Ta₂Sb (space group P4/nmm) by r2SCAN+rVV10 -> unit cell volume 125.7 Å³, number of formula units Z 2, volume per atom 20.95 Å³
TaNp₃U₂N₆ (space group C2/m) by DFT-r2SCAN -> cell volume (Z = 2) 333.1 Å³
LiInS₂ (lithium thioindate) (space group P3̄m1) by WC -> unit cell volume (4 atoms) 75.61 Å³, volume per atom 18.90 Å³
B2 HgLu by DFT (LDA) -> cell volume V 44.71 Å³, number of atoms in the cell 2, volume per atom 22.35 Å³
mullite-type Fe₄Bi₂O₉ by DFT-HSE06 -> volume of the conventional unit cell 410.4 Å³, number of atoms in the cell 30, volume per atom 13.68 Å³
Rb₂HfCl₆ (rubidium hafnium chloride) (space group R3̄) by DFT-PBEsol -> unit cell volume (hexagonal axes, Z = 3) 772.2 Å³, volume per atom 28.60 Å³
NiPtMnFe₃ (space group P4mm) by DFT-PBEsol (remark: doubtful) -> volume of the conventional unit cell 69.62 Å³, number of atoms in the cell 6
AgZrHf (space group P4/nmm) by DFT-r2SCAN -> volume of the unit cell 124.9 Å³, number of formula units Z 2
Au2AgCu2Zn2 (space group C2/m) by DFT-r2SCAN -> cell volume V (14 atoms) 205.2 Å³
NbTaHfN₃ (space group I4mm) by PET-MAD-S 1.6 (machine-learned potential) -> volume of the unit cell 133.5 Å³, number of formula units Z 2
La5Pb3Br (space group P63/mcm) by DFT-PBE -> cell volume V 588.6 Å³, number of atoms in the cell 18, volume per atom 32.70 Å³
TaSc₄C₄ (space group C2/m) by DFT-PBEsol -> unit-cell volume (36 atoms) 480.2 Å³
SrGeS₂ (space group R3̄m) by DFT (LDA) -> cell volume (hexagonal axes) 273.1 Å³, number of formula units Z 3
Sn₂Au₇C (space group P1̄) by DFT-r2SCAN -> volume of the unit cell 1525 Å³, number of formula units Z 8
AgY (space group Pm3̄m) by DFT (LDA) -> cell volume V 44.33 Å³, number of atoms in the cell 2
InAl₃P₃As (space group Pmm2) by DFT (LDA) -> volume of the conventional unit cell 173.5 Å³, number of formula units Z 1
Li2B2SeS3 (space group C2) by MACE-MPA-0 (machine-learned potential) -> unit cell volume (16 atoms) 249.0 Å³
TlPb2O2Br (space group P4/nmm) by HSE06+D3 -> volume of the conventional unit cell (Z = 2) 274.6 Å³
SiP (silicon phosphide) (space group R3̄m) by r2SCAN+rVV10 -> cell volume (hexagonal axes, 12 atoms) 244.8 Å³
Sn₂Mg₃O₅ (space group Immm) by DFT-PBE -> cell volume V 267.8 Å³, number of atoms in the cell 20
Ga₂PSb (space group R3̄m) by BLYP -> unit-cell volume (hexagonal axes) 273.0 Å³, number of formula units Z 3
Al₃BN₄ (space group Cm) by r2SCAN+rVV10 -> unit cell volume 148.0 Å³, number of formula units Z 2
In₂AgSr (space group R3̄m) by optPBE-vdW -> unit-cell volume (hexagonal axes) 351.6 Å³, number of formula units Z 3, volume per atom 29.30 Å³
InZn₂Sc (space group P4/mmm) by DFT (LDA) -> cell volume V 68.88 Å³, number of atoms in the cell 4